Calculated properties

formula	space group	functional	remark	result
VO(PO$_{4}$)	#85	r2SCAN+rVV10	-	total magnetic moment 0.00 μB per formula unit
Co-Pt-Ni compound Co$_{2}$PtNi	#65	r2SCAN	another spin order may be lower	magnetic moment 4.91 μB/formula unit
tantalum rhenium oxide (TaReO$_{6}$)	#148	r2SCAN	-	net moment 0.00 μB/formula unit
Cs$_{2}$Ca$_{6}$Au$_{2}$PbSb$_{3}$	#107	r2SCAN+rVV10	-	net magnetic moment 0.00 μB per formula unit